First-principles data

Compound & Symmetry & System & Theory & Result \\
\hline
MgCu4Ag & F-43m & - & r2SCAN & 400–700 nm absorption cross section per volume of a sphere in water in the small-particle limit 23 μm²/μm³; 700–1350 nm absorption cross section per volume of a sphere in water in the small-particle limit 1.5 μm²/μm³ \\
lithium hexatitanate (Li2Ti6O13) & C2/m & (110) face, top layer O, then O and TiO, from the bulk band edges & HSE06 & surface EA 3.42 eV \\